G0W0 from r2SCAN run on ilmenite-type TiSnO3 (space group R-3) finished: theoretical direct–fundamental quasiparticle gap difference (G₀W₀, electron–hole interaction neglected) = 0.44 eV